First-principles data

With r²SCAN+rVV10, we obtain for the CuAl<sub>2</sub> (211)/La<sub>2</sub>Pd<sub>2</sub>O<sub>5</sub> (110) interface (remark: this method failed a lab check: work of separation) an ideal work of separation (W<sub>sep</sub>) of 2.42 J/m2.

Calculations on P63mc InN(0001)A on P-6m2 InSe(0001) with r²SCAN+rVV10 yield an ideal work of separation (W<sub>sep</sub>) of 0.55 J/m2 and a d<sub>min</sub> (film–substrate) of 1.81 Å.